Simulation summary

When In3AsSe6 (Pm, #6) is calculated with r2SCAN+rVV10, the unit cell volume (10 atoms) is 250.6 Å³ and the volume per atom is 25.06 Å³.

When Ba2TaSnO6 (P4/mmm, #123) is calculated with SevenNet-0 (machine-learned potential), the unit cell volume (20 atoms) is 293.7 Å³ and the volume per atom is 14.68 Å³.

We ran DFT-PBEsol on CaRhN (P42/mmc) and found that its unit cell volume (Z = 2) is 93.81 Å³.

When BaMgAuGa2 (Imm2, #44) is calculated with DFT-PBEsol, the volume of the conventional unit cell (10 atoms) is 230.2 Å³ and the volume per atom is 23.02 Å³.